According to r2SCAN+U, a neutral Ni vacancy (V_Ni) in MgNi₄O₈ [R3̄m] (Wyckoff position 3b (0, 0, 0.5), in the Ni-rich limit) has a defect formation enthalpy ΔHf of 5.51 eV.